Simulation summary

With EAM (force field), we obtain for PtPb4 (No. 68) (remark: doubtful: it relaxed to a cell whose proportions differ from the given one's by over 8%) a conventional cell volume (20 atoms) of 584.2 Å³.